First-principles data

CaBe3O4 (#190) by HSE -> magnetic moment per atom 0.00 μB per atom
Ti3Co2Sn3 (#189) by r²SCAN -> Co-projected spin moment magnitude from a calculation with spin-orbit coupling 1.36 μB
Pr2Fe12P7 (#143) by r²SCAN -> volume 13.4 A^3/atom
L12 TmIn3 (111)/rhombohedral Th3N4 (0001) junction by r²SCAN+rVV10 -> shortest nearest-neighbor distance across the interface 2.17 Å, interface dipole Δ 0.73 eV
La3Al3Si2 (#63) by r²SCAN -> Fermi-level density of states 0.60 per eV per atom
CaCu2F9 (#150) by r²SCAN -> electric field gradient V_zz at Ca -3.21 ×10²¹ V/m², calcium electric field gradient (EFG) asymmetry parameter 0.44, Ca quadrupolar coupling constant C_Q (absolute value) 3.17 MHz, highest nuclear quadrupole resonance frequency of calcium 0.666 MHz, electric field gradient V_zz at Cu 5.68 ×10²¹ V/m², copper electric field gradient (EFG) asymmetry parameter 0.64
BiCoSeO6(0001) (#163), top layer a half-occupied layer of Bi, then 3 O by r²SCAN+U -> offset of occupied surface levels above the VB edge 0.11 eV, half the trace of the surface stress tensor (tensile positive) -0.1 N/m
Janus SnSeS (#156), Se monovacancy, optimal growth conditions for forming the defect by r²SCAN+rVV10 with HSE06 band edges -> defect formation energy at the valence band maximum (q = +2) -0.59 eV, defect formation energy at the valence band maximum (q = 0) 1.33 eV
anti-K2NiF4-type Ca4Bi2O, +4.5% (100) biaxial strain, out-of-plane dimension fixed by HSE -> calculated band gap 1.34 eV
CaPb2UO6 (P21/c) by r²SCAN shifted to the HSE06 gap -> refractive index at 589 nm nearly normal to the ab plane 2.23, refractive index for 589 nm light polarised parallel to the b-axis 2.27, 589 nm refractive index along an indicatrix axis inclined at 5° to a 2.32
C4N5Se3 (#2), at p = 4.5 GPa by HSE06+D3(BJ) -> density of electronic states g(E) within roughly 0.4 eV on either side of the Fermi level 0.120 states/eV per atom
CuBO2 (#122) by r²SCAN -> volume 8.0 A^3/atom